Simulation summary

| Crystal | Symmetry | Method | Remark | Phonon-limited electron mean free path at 300 K [nm] | Intrinsic (phonon-limited) resistivity ρ at 300 K [uOhm cm] |
|---|---|---|---|---|---|
| Mn2NiSe4 | #227 | phonons alone in PBEsol, with the spins held in order, at 300 K | relaxed again to a volume 12% smaller than its try's | 5.2 | 52.53 |